In2Se2S (C2/m) was studied in r2SCAN with spin–orbit coupling, where its intrinsic conductivity normalised by the relaxation time τ at 900 K equals 0.00053 ×10¹⁸ per Ω m s.
Within r2SCAN meta-GGA, rhombohedral SrCa$_{2}$Zn$_{2}$Ga$_{2}$ (R$\bar{3}$m) is found to have a ρ × λ (worst axis) of 45.9 ×10⁻¹⁶ Ω m².